tetragonal KN3 [I4/mcm] / PET-OMat-S (machine-learned potential) / unit cell volume 278.7 Å³ / number of formula units Z 4
K₄P₃H₇ [R3] / r2SCAN meta-GGA / unit cell volume (hexagonal axes) 926.1 Å³ / number of formula units Z 3
Co₂Mg₄YSr [Amm2] / MACE-MPA-0 (machine-learned potential) / conventional cell volume (Z = 2) 358.4 Å³ / volume per atom 22.40 Å³
Fe2P-type Pd₂Ge / MACE-MPA-0 (machine-learned potential) / cell volume (9 atoms) 139.3 Å³
InCu₅Se₄ [P1] / r²SCAN+rVV10 / volume of the conventional unit cell (Z = 2) 391.2 Å³
WNi3Pt3Cu5 [Cm] / SevenNet-l3i5 (machine-learned potential) / unit cell volume 311.5 Å³ / number of formula units Z 2
ordered Be₂Zr₀.₅Ti₀.₅ [Immm] / DFT (PBEsol) / unit cell volume (12 atoms) 146.9 Å³
SnTe₂ [P3̄m1] / DFT (PBEsol) / cell volume (3 atoms) 90.48 Å³